DFT results

[PBEsol+D3] Ba2CaAlGaP4 (space group Cm, no. 8) (remark: doubtful: the gap is so narrow that the bands may be inverted): hole effective mass (harmonic mean over directions) = 0.343 m₀
[r2SCAN+rVV10] AsN4S4F5 (space group P21/m, no. 11): electron band mass = 2.20 m₀
[DFT (LDA)] TiMn2Pt3 (010) (space group Cmmm, no. 65), d_slab = 5.9 Å (remark: not the ground state; doubtful: it includes the strain energy of another functional's geometry): γ_surf = 2.7 J m⁻²
[r2SCAN+rVV10 shifted to the HSE06 gap] BaAg2PbCl6 (space group R3): direct-transition absorption onset at α = 1 × 10⁴ cm⁻¹ = 4.35 eV, calculated absorption threshold measured from the band-gap energy = 0.37 eV, direct-transition absorption onset at α = 10 × 10⁴ cm⁻¹ = 5.09 eV, coefficient of direct absorption for 589 nm light = 0.00 per μm, limiting efficiency of a 0.5-micrometre-thick solar cell based on the direct absorption spectrum = 0.0 %
[r2SCAN+rVV10] Ba3OS2 (space group C2/c, no. 15): calculated min. direct gap = 3.15 eV
[DFT (r2SCAN)] Sr5LaZn6 (space group Cmmm, no. 65): average net Bader charge per Sr atom = 1.23 e, average net Bader charge per La atom = 1.13 e, average net Bader charge per Zn atom = -1.22 e
[r2SCAN+rVV10 with HSE06 band edges] orthorhombic Sb2Se3 (100)/tetragonal Ba4As2O (001) interface: band offset VBM(Sb2Se3) − VBM(Ba4As2O) = -1.06 eV, band offset CBM(Sb2Se3) − CBM(Ba4As2O) = -0.85 eV
[DFT (r2SCAN)] Ca3RhGa2 (space group Pnma, no. 62): dNN(Rh–Ga) = 2.46 Å, dNN(Ca–Rh) = 2.99 Å
[HSE06+BSE] N (space group Immm, no. 71): ground-state direct-exciton binding energy = 6.414 eV, energy of the lowest optically active exciton = 7.646 eV, threshold energy for strong absorption (10 per micrometer) = 7.540 eV, R(589 nm) = 2.736 %, RI at 589 nm = 1.396; vs expt.: N2 (solid): refractive index 1.22 (4 K)
[hybrid DFT (HSE06)] CrPdP (space group P-62m), (10-10) surface, 10.9 Å film: D(E) averaged from about 0.2 eV below to about 0.2 eV above EF = 0.213 states/eV per atom, near-EF spin polarization = 13.53 %, largest local spin magnetic moment μ_spin = 3.570 Bohr magnetons
[r2SCAN+rVV10] BaAg2GeTeSe3 (space group P1, no. 1): ΔE_hull = 25 meV atom⁻¹, E_coh per atom = 3.67 eV per atom, mass density = 5.93 g/cm³, spin-orbit-corrected formation energy per atom = -0.766 eV per atom
[r2SCAN+rVV10] cubic CdF2 (110) covered by tetragonal MgF2 (110): interface separation energy = 0.876 J m⁻², shortest film–substrate distance = 1.98 Å, interface dipole potential step ΔV = 1.54 eV
[HISS] ZrNbCN (space group P3m1, no. 156), substitutional lead on the zirconium site (PbZr) (site 3 of 3), substitution level 1/12: D(E) averaged from about 0.4 eV below to about 0.4 eV above EF = 0.191 states/eV per atom
[DFT (r2SCAN)] CsGdZnO3 (space group Cmcm): n(Zn 3d) per atom summed over filled states = 9.9, band center ε_3d − E_VBM of occupied Zn states = -5.15 eV, n(O 2p) per atom summed over filled states = 5.1, band center ε_2p − E_VBM of occupied O states = -1.64 eV
[r2SCAN shifted to the HSE06 gap] KBe2B2O4(BO3) (space group Pmn21, no. 31): direct-transition absorption onset at α = 1 × 10⁴ cm⁻¹ = 7.11 eV, calculated absorption threshold measured from the band-gap energy = 0.39 eV, direct-transition absorption onset at α = 10 × 10⁴ cm⁻¹ = 8.60 eV, coefficient of direct absorption for 589 nm light = 0.00 per μm, limiting efficiency of a 0.5-micrometre-thick solar cell based on the direct absorption spectrum = 0.0 %
[DFT (r2SCAN)] Mg8PtAg2 (space group C2/m): Pt 5d PDOS at EF (states/eV/Pt atom) = 0.16, Ag 4d PDOS at EF (states/eV/Ag atom) = 0.021
[r2SCAN+U] Pa2NpO6 (space group P-3m1, no. 164): average net Bader charge per Pa atom = 2.83 e, average net Bader charge per Np atom = 2.22 e, average net Bader charge per O atom = -1.31 e
[r2SCAN+rVV10] AgCdInSe3 (010) (space group Cc, no. 9): γ_surf = 0.5 J m⁻²
[r2SCAN+U shifted to the HSE06 gap] CoCr3(PO4)4 (space group Pm, no. 6): refractive index n along [010] at λ = 589 nm = 1.94, refractive index at 589 nm in a direction 39° from the a axis = 2.00, index of refraction at 589 nm for light polarized 40° from the c-axis = 2.17
[r2SCAN+rVV10] Zn2TeSe (space group I-42d, no. 122): electron effective mass in the ab plane = 0.13 m₀, electron effective mass along the c axis = 0.12 m₀
[SevenNet-0+D3(BJ) (machine-learned potential)] SrCaSn2O6 (space group Imm2): lowest optical-branch frequency at the BZ center (negative for an imaginary mode) = -27.65 cm^-1
[DFT (r2SCAN)] YNb3(PO4)6 (space group R3, no. 146) (remark: signs depend on the cell's orientation): e11 coefficient = -0.07 C m⁻², e14 coefficient = 0.05 C m⁻², e15 coefficient = 0.03 C m⁻², e22 coefficient = 0.04 C m⁻², e31 coefficient = 0.16 C m⁻², e33 coefficient = 0.05 C m⁻²
[DFT (r2SCAN)] Ni3Zr on an amorphous HfSiO4 substrate (remark: a learned potential made the glass; this method failed a lab check: effective work function on HfO₂): effective work function (EWF) = 4.132 eV
[DFT (r2SCAN)] YCu5Au7 (space group Imm2): nearest-neighbour Cu–Cu distance = 2.56 Å, dNN(Cu–Au) = 2.59 Å, dNN(Y–Au) = 3.00 Å